DFT results

r²SCAN with HSE06 band edges gives substitutional lithium on the zinc site (Li(Zn)) in ZnAlAsSe (R3m) (remark: further charges may be stable) a ZPL position for electron capture by a center of charge 0 of 1.90 eV, an E_rel (e⁻ capture at q = 0) of 0.50 eV, a mean phonon energy ħω for electron capture at q = 0 of 32 meV, a HR factor S, lower limit (e⁻ capture, charge state 0) of 15.8, a classical electron capture barrier ΔEb (initial charge 0) of 0.98 eV and a free-to-bound emission peak (radiative electron capture, initial q = 0) of 1.40 eV.
r2SCAN predicts that the strontium rhodium iridium boride Sr2Rh3Ir2B4 (F222) has an enthalpy of formation of -0.67 eV/atom.